r2SCAN shifted to the HSE06 gap predicts that PbSO$_{4}$ [Pnma] has a long-wavelength index of refraction of 1.82, an electronic dielectric constant of 3.33, a real part of the complex refractive index at 589 nm of 1.85, an optical anisotropy Δn in the long-wavelength limit of 0.007, a double refraction for 589 nm light of 0.007 and an Abbe number of 42. In experiments on PbSO4 (Pnma), the refractive index is 1.89 (anglesite, at 589 nm) and the size of the birefringence is 0.017 (anglesite, single crystal, at 589 nm).
r2SCAN+U shifted to the HSE06 gap gives CrIn$_{3}$F$_{6}$ [Fm-3m] a long-wavelength index of refraction of 2.10, an electronic dielectric constant of 4.43, a real part of the complex refractive index at 589 nm of 2.29, a photon energy at which the direct absorption coefficient reaches 1 μm⁻¹ of 3.19 eV, a calculated absorption edge offset above E$_{g}$ of 0.70 eV and a photon energy at which the direct absorption coefficient reaches 10 μm⁻¹ of 3.26 eV.